Q: What does DFT-r2SCAN give for Al4Co5Ge2 (space group P-3m1, #164)?
A: The cell volume V is 133.1 Å³, the number of atoms in the cell is 11 and the volume per atom is 12.10 Å³.

Q: What does PET-OMat-S (machine-learned potential) give for Nb2CSb MAX phase?
A: The unit cell volume (8 atoms) is 128.7 Å³.

Q: What does DFT-r2SCAN give for SnNi4Li3O8 (space group C2/m, #12)?
A: The unit cell volume is 292.5 Å³ and the number of formula units Z is 2.

Q: What does DFT-r2SCAN give for Ga2In3P5 (space group R-3m, #166)?
A: The unit cell volume (hexagonal axes, 30 atoms) is 573.5 Å³ and the volume per atom is 19.12 Å³.

Task: estimate the HSEsol result for isoferroplatinum (Pt3Fe).
Answer: unit cell volume 57.56 Å³ and number of formula units Z 1

Task: estimate the PET-OMat-S+D3(BJ) (machine-learned potential) result for CsRb3WSeO6 (space group P3).
Answer: conventional cell volume 290.7 Å³, number of formula units Z 1 and volume per atom 24.22 Å³

Q: What does DFT-PBEsol give for GaHgCuTe3 (space group Cm, #8)?
A: The unit cell volume (Z = 2) is 349.6 Å³.

Q: What does DFT (LDA) give for Zn3S2Te (space group Imm2)?
A: The unit cell volume (12 atoms) is 255.5 Å³.

Task: estimate the DFT-PBEsol result for PbCdCa (space group P-62m, #189).
Answer: volume of the unit cell (9 atoms) 240.5 Å³

Q: What does DFT-PBEsol give for SbGa3N3As (space group P3m1)?
A: The unit-cell volume (8 atoms) is 126.7 Å³.

Task: estimate the DFT-PBEsol result for Tl4ZrTe4 (space group C2/m).
Answer: volume of the conventional unit cell 579.9 Å³ and number of atoms in the cell 18

Q: What does DFT-PBEsol give for Al4CoGd2Si2 (space group I4/mmm, #139)?
A: The volume of the conventional unit cell (Z = 2) is 319.8 Å³.